OPb (P63mc) was studied in r2SCAN+rVV10, where its volume of the conventional unit cell (Z = 4) equals 167.4 Å³. Cd5S4Se (R3m) was studied in DFT-PBEsol, where its cell volume (hexagonal axes) equals 763.8 Å³, its number of formula units Z equals 3 and its volume per atom equals 25.46 Å³.